DFT results

1. Ti6NiCu (I4/mmm): r2SCAN volume per atom 15.4 Å3/atom
2. Ni14AlGe (P4/mmm, no. 123): r2SCAN magnetization 0.54 T, degree of spin polarisation at the Fermi energy -75 %
3. Y5CSe4 (I4/m): SevenNet-0 (machine-learned potential) volume per atom 22.8 Å3/atom
4. Ba2ZnSb2 (Ibam, no. 72): r2SCAN+rVV10 shifted to the HSE06 gap refractive index for 589 nm light polarised parallel to the a-axis 3.93, refractive index along the b axis at 589 nm 3.98, refractive index n_c at 589 nm 3.62
5. Ca3HfMn2O9 (P-3m1, no. 164): SCAN0 calculated energy gap 4.49 eV
6. orthorhombic Ba2In2O5, [100] axis strained by +2.4%, remaining dimensions unchanged: PBEsol min. optical phonon freq. at Γ (imag. as negative) 74.84 1/cm
7. Hf2TaSe6, neutral antisite Hf on the Ta sublattice in a sheet, periodic cell with 36 atoms: r2SCAN+SOC workfunction 5.00 eV
8. PdAu2Zn (I-4m2, no. 119): WC N(E) within ~0.2 eV of E_F 0.252 states/eV per atom, average v_F 10.67 10⁵ m/s
9. Ba3Rh4Ga4 (I-43m, no. 217): r2SCAN reflectivity for light of wavelength 450 nm 48 %, reflectivity for light of wavelength 550 nm 41 %, reflectivity for light of wavelength 633 nm 55 %, reflectivity for light of wavelength 650 nm 57 %
10. CaIn2S4 (Cccm), electrons: HSE06 with spin–orbit coupling maximum power factor divided by relaxation time at room temperature with a Seebeck coefficient magnitude of at least 100 μV/K 13 ×10¹⁰ W/(m K² s)
11. NiCuSn4 (P4/mmm): optB88-vdW calculated energy gap 0.00 eV
12. Ru5Ni3 (P3m1), (11-20) surface, 5.3 Å film: PBEsol magnetic moment per atom 0.17 μB per atom